Computed values

tetragonal As₄CdGe₂Zn (I-4), bands: hse06, direction: fastest, kelvin: 300, field: 100, length: 50, height: 0.2 / ensemble Monte Carlo (on r2SCAN's valleys corrected by HSE06, with an input set by hand) (remark: with an input chosen by hand) / peak electron drift velocity: 1.72 10⁷ cm/s / E-field to attain 90% of max. electron velocity: 0.9 kV/cm / electric field at peak electron drift velocity: 1.3 kV/cm / drop in electron drift velocity from its peak to its value at twice the peak field: 28 % / v_drift (electrons, F = 100 kV/cm): 0.44 10⁷ cm/s / ensemble-averaged electron energy at a field strength of 100 kV/cm: 0.646 eV